First-principles data

PBEsol predicts that trigonal magnesium cadmium sulfide (MgCd5S6) (P3m1) has a unit cell volume (12 atoms) of 292.2 Å³.
r²SCAN+D3(BJ) gives monoclinic hafnium zirconium titanium selenide (HfZrTi2Se8) (C2/m) a cell volume V of 566.6 Å³, a number of formula units Z of 2 and a volume per atom of 23.61 Å³.